First-principles data

PaYO4 (No. 141), (112) surface by r2SCAN+rVV10 → surface IP 6.65 eV
zinc-blende GaAs (F-43m), (110) surface, 6.0 Å film by DFT-LDA → surface IP 5.14 eV [experimental value: surface ionisation energy = 5.56 eV ((110) face)]
BiSbSeTe2 (No. 160), nanosheet, 3 ML by PBE+D3(BJ) (remark: doubtful) → surface IP 4.32 eV
SnGeO4, (001) thin film, t_film ≈ 8 Å, surface ∥ parent {101}_tet, S replacing the outermost O by DFT (PBE) → IP 6.22 eV